At the r²SCAN + spin-orbit coupling level, holes in Ba(BF4)(PF6) (P-62m) (remark: The holes are so heavy that they may hop rather than move in bands, which the calculation assumes) shows a Seebeck coefficient S at T = 900 K and doping concentration 1e+18 cm⁻³ of 891 uV/K, a Seebeck coefficient S at T = 900 K and doping concentration 1e+19 cm⁻³ of 692 uV/K, a Seebeck coefficient S at T = 900 K and doping concentration 1e+20 cm⁻³ of 494 uV/K and a Seebeck coefficient S at T = 900 K and doping concentration 1e+21 cm⁻³ of 296 uV/K. At the r2SCAN meta-GGA level, Cu2SeTe2 (P-1, triclinic) shows a number of electrons in occupied 3d states per Cu atom of 9.7, a mean energy of the filled copper 3d states measured from the Fermi level of -2.56 eV, a number of electrons in occupied 5s states per Te atom of 1.9, a mean energy of the filled tellurium 5s states measured from the Fermi level of -11.68 eV, a number of electrons in occupied 5p states per Te atom of 4.2 and a mean energy of the filled tellurium 5p states measured from the Fermi level of -3.43 eV. According to r²SCAN + spin-orbit coupling, B2CaO13S3 (P2_1/m, monoclinic) has a r2SCAN-calculated gap including spin-orbit effects of 7.30 eV. At the HSE06 hybrid DFT level, Zn3PI2Br (Pm) shows a calculated energy band gap of 2.75 eV. According to DFT (PBEsol), the point defect V_Sn (q = 0) in PdSnU (P6_3/mmc, hexagonal) (relative to the pure elements, supercell of 36 atoms) has a formation energy E_f of 2.47 eV. At the r2SCAN meta-GGA level, Al3HfSc12 (P4/mmm, tetragonal) shows a relative change in magnetic moment per unit volumetric strain, (dM/M)/(dV/V) of 2.04 and a bulk modulus of elasticity of 64.7 GPa. At the r²SCAN+U+rVV10 shifted to the HSE06 gap level, Cs2VI2Cl4 (Immm) shows a static refractive index n(0) of 2.14, an electronic dielectric constant of 4.58, a refractive index at 589 nm of 1.64, a long-wavelength birefringence of 0.226, a birefringence at 589 nm of 0.242 and a direct optical absorption onset E_onset at 1 μm⁻¹ of 1.54 eV. According to r2SCAN meta-GGA, Mg2Sc2Cd3Zn (P-4m2) has an average DOS within approximately ±0.2 eV of the Fermi level of 0.347 states/eV per atom.